Calculations on MnRuCu3As (space group Cmcm) with DFT-r2SCAN yield a net magnetic moment of 0.00 μB per atom. Calculations on Fe₇Co₂₄Pd (space group Pm3̄m) with DFT-r2SCAN yield a net magnetic moment of 1.98 μB per atom. With r2SCAN+rVV10, we obtain for NaC₄ (space group P1̄) a net magnetic moment of 0.00 μB per atom. Calculations on a (001)-oriented slab of MnSi₂ (manganese disilicide) (about 15 Å thick) with DFT (LDA) yield a net magnetic moment of 0.14 μB per atom. Calculations on ScZrTe₃ (space group Imm2) with DFT-r2SCAN yield a net magnetic moment of 0.00 μB per atom. Calculations on KCdMnCl₆ (space group C2/c) with r2SCAN+U+rVV10 yield a net magnetic moment of 0.44 μB per atom. Calculations on Pr₂MoB₂O₉ (space group P1̄) with r2SCAN+rVV10 (remark: 4f moments left out) yield a net magnetic moment of 0.00 μB per atom. Calculations on LaNpO₅ (space group C2/c) with DFT-r2SCAN yield a net magnetic moment of 0.00 μB per atom. With r2SCAN+rVV10, we obtain for CsEuYF7 (space group Cm) (remark: the magnetic order is undecided) a net magnetic moment of 0.60 μB per atom. Calculations on Ce₈C₃O₄N (space group R3̄m) with DFT-r2SCAN yield a net magnetic moment of 0.00 μB per atom. With r2SCAN+rVV10, we obtain for C2H3MnN9O (space group P21/c) a net magnetic moment of 0.00 μB per atom. With DFT-r2SCAN, we obtain for YMn₂PN (space group Cmcm) a net magnetic moment of 0.00 μB per atom. Calculations on Nd₄Cd₃ (space group R3̄) with DFT-r2SCAN (remark: 4f moments left out) yield a net magnetic moment of 0.28 μB per atom. With r2SCAN+rVV10, we obtain for ZnPdF₆ (space group R3̄) a net magnetic moment of 0.00 μB per atom. Calculations on CoRh₂Ir (space group I4/mmm) with DFT-r2SCAN yield a net magnetic moment of 0.00 μB per atom. With DFT-r2SCAN, we obtain for BaCo₂S₃ (space group Cmcm) a net magnetic moment of 0.00 μB per atom.